triclinic C13H16N4O2 (P-1)
functional: r²SCAN+rVV10
volume: 9 Å³ per atom

tetragonal NaAcCd2O4 (I4/mmm)
functional: r2SCAN
volume: 15 Å³ per atom

monoclinic CoAgTe4 (P2/m)
functional: BEEF-vdW
volume: 27 Å³ per atom

tetragonal La3Ga2 (I4/mmm), -3% biaxial strain in the (001) plane
functional: r²SCAN+SOC
volume: 28 Å³ per atom

trigonal La2Rh3PdSn2 (P3m1)
functional: r2SCAN
volume: 21 Å³ per atom

La2Mg16Pd (R3m)
functional: r2SCAN
volume: 24 Å³ per atom

Ga7N2P5 (I-4m2), +1.5% uniaxial strain along [001]
functional: PBEsol
volume: 17 Å³ per atom

hexagonal Si5C (P-6m2)
functional: r²SCAN+SOC
volume: 17 Å³ per atom